Calculated properties

DFT-r2SCAN gives monoclinic MoMn3B4 (Pm) a calculated band-gap energy of 0.00 eV.